| compound | symmetry | method | volume [Å³/atom] |
|---|---|---|---|
| Mg₅SSe₄ | No. 160 | DFT-HSE06 | 25.6 |
| Au2CuPS4 | I-4 | PET-OMAD-S (machine-learned potential) | 19.0 |